Computed values

Within r2SCAN+rVV10, Fe2RhSe4 [C2/m] is found to have a formation energy of -0.34 eV/atom.
RbMnTiCl6 [C2/c] was studied in r2SCAN + SOC, where its spin magnetisation equals 0.27 T.
Within r2SCAN+rVV10, Ge3Se2I2 [C2/m] is found to have a hole density of states mass of 0.38 m_e, an effective density of valence states at 300 K of 5.9e+18 per cm³ and a distance to the next valence band of 0.66 eV.
Within r²SCAN, the Y10In3Sn3(0001) surface [P-62m] (a half layer of Y termination above Y3Sn3) is found to have a work function of 2.67 eV.